[DFT-r2SCAN] glassy La2O3, Ga dopant on a La site, mean over sites, Fermi level at the valence band's top, against α-Ga and double hcp La (remark: the same calculation in HSE06 failed its lab check; a learned potential made the glass): ΔEf (charge state +1) = 3.10 eV, ΔEf (charge state 0) = 3.34 eV, ΔEf (charge state -1) = 6.68 eV, ΔEf (charge state -2) = 8.95 eV